Computed values

We ran r2SCAN + spin-orbit coupling on HgInAsSe in R3m, No. 160 (remark: The undoped crystal's own electrons and holes change the coefficient by 10 μV/K or more up to 10¹⁹ per cm³ at 300 K, up to 10¹⁹ at 600 K and up to 10²⁰ at 900 K, and the second set's often at heavier doping and lower temperature too. Those values, of which some even have their sign reversed, hang on the gap, and on giving electrons and holes the same relaxation time. r2SCAN can close a real gap) and found that its undoped Seebeck coefficient with scattering by density of states (300 K) is -101 μV/K, its undoped Seebeck coefficient with scattering by density of states (600 K) is -72 μV/K and its undoped Seebeck coefficient with scattering by density of states (900 K) is -58 μV/K. When BaMg4Zn9 in I4/mcm, No. 140 is calculated with r²SCAN, the permittivity at 633 nm (ε1) is -12 and the permittivity at 633 nm (ε2) is 28. When Hf3Re2Au in P4/mmm, No. 123 is calculated with r²SCAN, the bulk modulus is 187 GPa. We ran r2SCAN+U on AgCuF5 in P-1, No. 2 and found that its largest spin moment within a sphere is 0.83 μB. We ran r²SCAN on SrMgNiZn2 in Imm2 and found that its states at the Fermi level is 0.53 per eV per atom. We ran r²SCAN on zircon-type TaBO4 and found that its net moment is 0.00 μB per atom. When FeRh2Al3 in P4/mmm is calculated with HSE12s, the calculated band gap is 0.00 eV. We ran r²SCAN on Mg4GaSn2 in I4/mmm and found that its width of hyperbolic range is 0.00 eV and its mean interband ε2 from 800 to 2500 nm is 52. We ran r²SCAN on a (111)-oriented surface of Mg3V2Al18 in Fd-3m, No. 227 (top layer 3 Al, then Mg3V and, on the other side, top layer Mg, then 3 Al) and found that its mean surface energy is 1.17 J/m² and its mean tensile surface stress averaged over directions is 2.1 N/m. We ran r²SCAN on Ca2YRuO6 in Pc, No. 7 and found that its elastic constant (C44) is 72.8 GPa, its elastic constant (C55) is 52.5 GPa, its elastic constant (C66) is 75.3 GPa, its elastic constant (C15) is 0.0 GPa, its elastic constant (C25) is 19.7 GPa and its elastic constant (C35) is -17.5 GPa. When Pt2AuZn in Pmm2, No. 25 is calculated with PBEsol, the energy of formation is -0.20 eV per atom. We ran r2SCAN with HSE06 band edges on N on O's site in Y6TeO12 in R-3 (site 18f at 0.04 0.18 0.89) and found that its emission width at 300 K (electron capture at charge 0) is 0.63 eV. When Ag2GeTeS2 in Imm2, No. 44 is calculated with r2SCAN+rVV10, the calculated band gap is 0.40 eV. When LaCuMnSe3 in P21/m, No. 11 is calculated with r²SCAN, the gap slope with pressure is -0.6 meV/GPa, the calculated gap slope with log volume is 0.03 eV, the calculated least direct gap slope with log volume is -0.33 eV, the log moment slope with log volume is 0.12 and the hydrostatic bulk modulus is 56.9 GPa. We ran r²SCAN on VPt3 in Pm-3m and found that its net moment is 0.34 μB per atom. When it is measured, the saturation moment per atom is 0.0253 μB (Cu3Au type, atomically ordered). We ran r2SCAN+U on Mn4CrF10 in R-3m, No. 166 and found that its energy above hull is 62 meV/atom and its density is 4.42 g/cm³. We ran PBEsol on BaMg2Bi2O8 in R-3, No. 148 (remark: without LO-TO splitting) and found that its top optical phonon is 656 cm⁻¹. We ran PBEsol on Pd5Ag2Cu in I4/mmm and found that its shear modulus (Hill average) is 57.43 GPa, its Young's modulus (Hill average) is 155.3 GPa, its elastic constant C11 is 274.0 GPa, its elastic constant C12 is 100.6 GPa, its elastic constant C13 is 152.7 GPa and its elastic constant C33 is 220.1 GPa. When VWF6 in R-3, No. 148 is calculated with r2SCAN+U, the bulk over shear modulus is 1.26, the longitudinal sound speed is 3.21 km/s, the transverse sound speed is 1.99 km/s, the mean sound speed is 2.19 km/s, the Debye temperature is 274 K and the minimum lattice thermal conductivity is 0.70 W/(m K). We ran r2SCAN+rVV10 on TlBi2Te3 in P-3m1, No. 164 and found that its spin polarisation of the current, negative for the minority spin is 0.00 %, its root-mean-square Fermi velocity is 6.29 10⁵ m/s, its lowest plasma frequency of any direction is 2.72 eV, its resistivity times mean free path is 22.1 10⁻¹⁶ Ω m², its resistivity times mean free path, along the best axis is 18.3 10⁻¹⁶ Ω m² and its resistivity times mean free path, along the worst axis is 38.3 10⁻¹⁶ Ω m². When Ca2MgAsP in Cmc21 is calculated with r²SCAN, the electron mass (along a) is 0.18 m_e, the electron mass (along c) is 0.93 m_e and the electron mass (along b) is 1.0 m_e. When P 2p3/2 in BaMn2(P2O7)2 in P-1, No. 2 is calculated with r2SCAN+U, the binding energy from the valence band top is 133.45 eV. We ran BEEF-vdW on Zr6Sn3N2 in C2/m, No. 12 and found that its density of states within about 0.4 eV of the Fermi level is 0.635 states/eV per atom. We ran r²SCAN on NiGe2 in C2/m, No. 12 and found that its unscreened plasma energy of free electrons is 5.07 eV, its least unscreened plasma energy over polarisations is 3.56 eV, its lowest plasmon is 18.20 eV, its plasmonic quality −ε1/ε2 at 633 nm is 0.05, its sunlight absorbed by an opaque piece is 38 % and its daylight through a 10 nm film is 16 %.